Q: What does DFT-r2SCAN give for Cu<sub>2</sub>Fe in I4/mmm, No. 139?
A: The interband ε2 (0.5 eV) is 66, the interband ε2 (0.75 eV) is 30, the interband ε2 (1 eV) is 17, the interband ε2 (1.25 eV) is 9.8, the interband ε2 (1.5 eV) is 7.8 and the interband ε2 (2 eV) is 10.

Q: What does DFT-r2SCAN give for Ca<sub>8</sub>Sb<sub>4</sub>H<sub>2</sub>O in I4/mmm, No. 139?
A: The hole mass (in the ab plane) is 1.1 m_e and the hole mass (along c) is 0.23 m_e.

Q: What does HSE06+D3(BJ) give for Ga<sub>2</sub>In<sub>2</sub>STe<sub>2</sub>Se in Pm, No. 6?
A: The hole mass (harmonic mean over directions) is 0.269 m_e, the shear modulus (Hill average) is 17.99 GPa, the Young's modulus (Hill average) is 45.15 GPa, the highest zone-centre vibration of the computed cell is 296.8 cm⁻¹, the energy of mixing from In2Ga2SSe3 and In2Ga2STe3 in the Pm structure is -2.897 meV/atom and the Poisson's ratio (Hill average) is 0.255.

Q: What does PBEsol+DMFT at 600 K with a fixed double counting give for L12 triiron aluminide?
A: The magnetic ions' share of the states at the poorer edge of the gap by DMFT, taken as 0 if there is no gap or a wide band sets it is 0.00 % and the mean lasting moment of the Fe atoms by DMFT is 1.65 μB.

Q: What does DFT-r2SCAN give for CoSr<sub>2</sub>O<sub>3</sub> in Immm, No. 71?
A: The volume is 14 Å³/atom.

Task: estimate the HSE06 with spin–orbit coupling result for electrons in SiTeS in P21/c.
Answer: highest power factor over relaxation time (300 K) 16 ×10¹⁰ W/(m K² s), highest power factor over relaxation time (600 K) 34 ×10¹⁰ W/(m K² s) and highest power factor over relaxation time (900 K) 51 ×10¹⁰ W/(m K² s)

Task: estimate the r2SCAN+U result for V<sub>2</sub>UO<sub>6</sub> in P4<sub>2</sub>/mnm, No. 136.
Answer: magnetic moment 0.4 μB/atom

Q: What does rev-vdW-DF2 give for Zr<sub>3</sub>LiTe<sub>6</sub> in P-3m1, No. 164?
A: The volume is 28 Å³/atom.

Q: What does r2SCAN with spin–orbit coupling give for electrons in the conduction band of Ni<sub>3</sub>Cs<sub>2</sub>Se<sub>4</sub> in Fmmm, No. 69 (remark: The undoped crystal's own electrons and holes change the coefficient by 10 μV/K or more up to 10¹⁸ per cm³ at 600 K and up to 10¹⁹ at 900 K, and the second set's often at heavier doping and lower temperature too. Those values hang on the gap, and on giving electrons and holes the same relaxation time. r2SCAN usually makes a gap too narrow. HSE06 gives these bands a gap of 1.93 eV)?
A: The Seebeck coefficient at 900 K (doping 1e+18 per cm³) is -248 μV/K, the Seebeck coefficient at 900 K (doping 1e+19 per cm³) is -458 μV/K, the Seebeck coefficient at 900 K (doping 1e+20 per cm³) is -375 μV/K and the Seebeck coefficient at 900 K (doping 1e+21 per cm³) is -177 μV/K.

Task: estimate the DFT-r2SCAN result for AgPd<sub>14</sub>Sb in P4/mmm, No. 123.
Answer: volume 15 Å³/atom

Q: What does DFT-r2SCAN give for AuPtY in I4mm, No. 107?
A: The volume is 20 Å³/atom.

Q: What does DFT (LDA) give for gallium bismide (GaBi) in P4/nmm, No. 129 (compare: elements)?
A: The calculated band gap in LDA is 0.00 eV.